Crystal	Space group	System	Theory	Theoretical Eg,surf [eV]
AgRhF₆(10-1) surface	#2	terminated by F over 2 F	r2SCAN	0.00
GdMoO₄(100) surface	#141	terminated by O over GdMoO₂	r2SCAN+U	0.89
Sr₃In₂P₄(100) surface	#58	terminated by half a layer of Sr over In	r2SCAN+rVV10	0.81
PbZr₃O₇(001) surface	#11	terminated by O over O and Zr	r2SCAN	3.43
Sc₂Ti₂O₇(110) surface	#12	terminated by O over O and Sc	r2SCAN	3.48
CrCoSi(100) surface	#62	terminated by Cr over Co	r2SCAN	0.00
SrRh2(P2O7)2	P-1	(-112) surface, ending in O over half a plane of O and O	r2SCAN	0.54
La₃FeO₇(101) surface	#63	terminated by half a layer of O over O and O	r2SCAN	0.19
BaY₂ZnO₅(011) surface	#62	terminated by Zn over O	r2SCAN	3.13
ThTi₂O₆(110) surface	#15	terminated by O over O and Ti	r2SCAN	3.39
alpha-SrTa₂O₆(201) surface	-	terminated by 2 O over SrO₂	r2SCAN	3.32
BaNb₈O₁₄(100) surface	#55	terminated by 3 O over O	r2SCAN	0.00